Simulation summary

## Zn3Al4Cr2O12 [C2/m, no. 12]
r2SCAN+U results
energy above hull: 2 meV/atom
density: 4.88 g/cm³

## CoHfF6 [R-3m, no. 166]
r2SCAN+U results
energy above hull: 19 meV/atom
density: 4.46 g/cm³
formation energy with spin-orbit coupling: -3.423 eV/atom

## Sr3In2O5F2 [I4/mmm, no. 139]
r²SCAN results
energy above hull: 108 meV/atom
cohesive energy: 4.93 eV/atom
density: 5.47 g/cm³

## NaLiTl2I4 [P2/m]
r2SCAN+rVV10 results
energy above hull: 29 meV/atom
cohesive energy: 2.70 eV/atom
density: 5.52 g/cm³
formation energy with spin-orbit coupling: -0.994 eV/atom

## CaFe2O4 [Pnma, no. 62]
r2SCAN+U results
energy above hull: 0.0 meV/atom
density: 4.80 g/cm³
experiment: density = 4.68 g/cm³

## CsInVBr6 [P312, no. 149]
r2SCAN+U+rVV10 results
energy above hull: 46 meV/atom
density: 3.91 g/cm³

## Rb2PdCrS4 [Fddd, no. 70]
r2SCAN+rVV10 results
energy above hull: 115 meV/atom
cohesive energy: 3.71 eV/atom
density: 3.70 g/cm³

## NaCaNpBr6 [P-31c, no. 163]
r2SCAN+U results
energy above hull: 27 meV/atom
density: 4.20 g/cm³

## LaAl3Br12 [P3121]
r2SCAN+rVV10 results
energy above hull: 14 meV/atom
cohesive energy: 3.57 eV/atom
density: 3.46 g/cm³

## Sr2YCu2MnO7 [Ima2, no. 46]
r2SCAN+U results
energy above hull: 74 meV/atom
density: 5.49 g/cm³

## C30H32N2 [P-1]
r2SCAN+rVV10 results
energy above hull: 152 meV/atom
cohesive energy: 4.96 eV/atom
density: 1.24 g/cm³

## Fr3K2AgSb2 [R-3m]
r2SCAN+rVV10 results
energy above hull: 0.0 meV/atom
density: 5.45 g/cm³
formation energy with spin-orbit coupling: -0.525 eV/atom

## BaZnSnF6 [P3, no. 143]
r²SCAN results
energy above hull: 49 meV/atom
cohesive energy: 4.38 eV/atom
density: 5.37 g/cm³
formation energy with spin-orbit coupling: -3.038 eV/atom

## CsKGeBr4 [I4mm, no. 107]
r2SCAN+rVV10 results
energy above hull: 50 meV/atom
cohesive energy: 3.07 eV/atom
density: 3.70 g/cm³

## RbCaCdCl5 [C2/c, no. 15]
r2SCAN+rVV10 results
energy above hull: 60 meV/atom
cohesive energy: 3.50 eV/atom
density: 2.81 g/cm³

## Sr2Cr2OSe2F2 [I4/mmm, no. 139]
r²SCAN results
energy above hull: 56 meV/atom
cohesive energy: 4.74 eV/atom
density: 5.18 g/cm³

## Ba2In2O5 [Pmm2, no. 25]
r²SCAN results
energy above hull: 60 meV/atom
cohesive energy: 4.82 eV/atom
density: 6.42 g/cm³

## Rb2NbTe2S [P-1, no. 2]
r2SCAN+rVV10 results
energy above hull: 50 meV/atom
cohesive energy: 3.85 eV/atom
density: 3.95 g/cm³
formation energy with spin-orbit coupling: -1.096 eV/atom

## NaCaI3 [P-6c2, no. 188]
r2SCAN+rVV10 results
energy above hull: 44 meV/atom
cohesive energy: 3.20 eV/atom
density: 3.89 g/cm³
formation energy with spin-orbit coupling: -1.636 eV/atom

## chiolite-type Na5Cr3F14
r2SCAN+U results
energy above hull: 6 meV/atom
density: 3.30 g/cm³

## Ba3SnP4 [Pnma]
r2SCAN+rVV10 results
energy above hull: 37 meV/atom
cohesive energy: 4.07 eV/atom
density: 4.63 g/cm³
formation energy with spin-orbit coupling: -1.024 eV/atom

## K2Mg(NH2)4 [P21/c]
r²SCAN results
energy above hull: 0.0 meV/atom
cohesive energy: 3.27 eV/atom
density: 1.67 g/cm³
experiment: K2Mg(NH2)4 (orthorhombic): density = 1.62 g/cm³ (single crystal, X-ray density, X-ray diffraction)

## C2H4O6P2Sn2 [P21/c, no. 14]
r2SCAN+rVV10 results
energy above hull: 9 meV/atom
cohesive energy: 4.81 eV/atom
density: 3.61 g/cm³
formation energy with spin-orbit coupling: -1.313 eV/atom

## ThP4O12 [P-1, no. 2]
r²SCAN results
energy above hull: 0.0 meV/atom
cohesive energy: 5.85 eV/atom
density: 3.99 g/cm³
formation energy with spin-orbit coupling: -2.702 eV/atom
experiment: ThP4O12 (phase not stated): density = 4.08 g/cm³ (289.6 K)